First-principles data

| Crystal | Symmetry | Method | Remark | M$_{tot}$ per f.u. [Bohr magnetons] |
|---|---|---|---|---|
| Sc7N | P-3m1 | DFT (r2SCAN) | the magnetic order is undecided | 3.42 |
| La$_2$Rh$_2$In | #15 | DFT (r2SCAN) | - | 0.00 |